DFT results

We ran PBEsol on Al2 In1 N4 Y1 [P3m1, No. 156] (+3% biaxial strain in the (0001) plane) and found that its out-of-plane strain ε<sub>⊥</sub> for the (0001) orientation is -2.870 %. We ran HSE06+SOC on BaCuP [P63/mmc] and found that its intrinsic thermopower at 600 K is 13 μV K⁻¹ and its intrinsic thermopower at 900 K is 12 μV K⁻¹. We ran r2SCAN on B10 Fe1 Th2 [Pbam, No. 55] and found that its abs. cross section per particle volume (small sphere in water, 400–700 nm) is 12 μm²/μm³ and its abs. cross section per particle volume (small sphere in water, 700–1350 nm) is 8.7 μm²/μm³. We ran r2SCAN on Ba2 Ga1 Ge1 [Amm2, No. 38] and found that its modulus of elasticity in shear is 18.7 GPa, its Young's modulus of elasticity is 46.0 GPa, its Poisson coefficient is 0.23, its theoretical density is 5.05 g/cm3, its B is 27.9 GPa and its A<sub>U</sub> is 0.67. We ran HSE06 on Cr8 Hf1 Ta3 [P-4m2, No. 115] and found that its softest optical mode frequency at q = 0 (negative if unstable) is 113.1 cm⁻¹. We ran r²SCAN+rVV10 on C<sub>3</sub>H<sub>6</sub>N<sub>6</sub>O<sub>5</sub> [P2<sub>1</sub>/c, No. 14] and found that its mean Bader charge on carbon atoms is 1.30 e, its mean Bader charge on hydrogen atoms is 0.50 e, its mean Bader charge on oxygen atoms is -0.66 e and its mean Bader charge on nitrogen atoms is -0.60 e. When holes in Pb3SnTe4 [P4/mmm] is calculated with HSE06+SOC, the maximum S²σ/τ at 300 K for abs(S) ≥ 100 μV/K is 3.0 ×10¹⁰ W/(m K² s). We ran r²SCAN+rVV10 on Al2 Be1 Po4 [I-4, No. 82] and found that its hole effective mass in the ab plane is 0.40 m₀ and its m<sub>h</sub>* along c is 0.51 m₀.